First-principles data

CaAgF₆ (P1̄, no. 2) by DFT (r2SCAN) => elastic constant C45 -2.7 GPa, elastic constant C46 -2.2 GPa, elastic constant C56 12.0 GPa
Zr₂TiN (P6₃/mmc, no. 194) by r²SCAN+D3(BJ)-ATM => formation energy -0.95 eV per atom
Ta₃NbRu₄ (Imm2, no. 44) by DFT-PBEsol => formation energy -0.28 eV per atom
NiRh2Pt5 (Fmmm) by r²SCAN with spin–orbit coupling => net spin magnetization 0.51 T
K₂CN₂(201̄) slab (C2/m, no. 12) by r²SCAN+rVV10 => surface energy σ 0.38 J/m2
Hg₃Se₂Br₂ (C2/m, no. 12), on the r2SCAN+rVV10 structure by an optimally tuned hybrid with spin-orbit coupling => theoretical band gap 3.00 eV [experimental value: band gap 2.22 eV (direct)]
CrCoP (Pnma, no. 62), neutral chromium vacancy (VCr), Cr-rich by DFT (r2SCAN) => unrelaxed E_form 0.86 eV, total magnetic moment change ΔM -3.2 Bohr magnetons
Li₂PbRuF₈ (C2/m, no. 12) by hybrid DFT (HSE06) => theoretical band gap 2.64 eV